r2SCAN+U gives LiFe(SO₄)F (lithium iron fluorosulfate) (P1̄, triclinic) a magnetization M of 0.0 Bohr magnetons per atom. r2SCAN+rVV10 gives KMgRuCl₆ (P312, trigonal) a magnetization M of 0.0 Bohr magnetons per atom. r²SCAN predicts that KBaCu (P3̄m1, trigonal) has a magnetization M of 0.0 Bohr magnetons per atom. rev-vdW-DF2 gives ZrVS₂Se₂ (P3̄m1, trigonal) a magnetization M of 0.2 Bohr magnetons per atom. HSEsol gives Ca₂Bi₂O₅ (P2₁/m, monoclinic) a magnetization M of 0.0 Bohr magnetons per atom. r²SCAN predicts that GeMo₂N₄ (Cmc2₁, orthorhombic) has a magnetization M of 0.0 Bohr magnetons per atom. r²SCAN predicts that La6IrO12 (R-3) (+2.4% uniaxial strain along [0001]) has a magnetization M of 0.2 Bohr magnetons per atom. r²SCAN predicts that Ba₃SrIn (Pmma, orthorhombic) has a magnetization M of 0.0 Bohr magnetons per atom. r²SCAN predicts that TaMnRuAl (F4̄3m, cubic) has a magnetization M of 0.0 Bohr magnetons per atom. r2SCAN+U gives Sr₂BiCrO₆ (C2/m, monoclinic) a magnetization M of 0.3 Bohr magnetons per atom. r²SCAN predicts that Sr₃Ni₄Ir₂ (C2/m, monoclinic) has a magnetization M of 0.0 Bohr magnetons per atom. r²SCAN predicts that MgIr₂S₄ (Fd3̄m, cubic) has a magnetization M of 0.0 Bohr magnetons per atom.